Computed values

crystal	symmetry	case	functional	mean absolute spin magnetic moment within V atomic spheres [μ_B]
V₀.₅Ti₀.₅O₂	Pnma, orthorhombic	substitutionally disordered alloy	r2SCAN+U	0.78